Calculated properties

1. YAlCO (space group P63mc): a calculation of effective masses (r²SCAN on HSE06's structure, without spin-orbit coupling) separation ΔE between the top valence band and the next lower band at the hole band edge 0.00 eV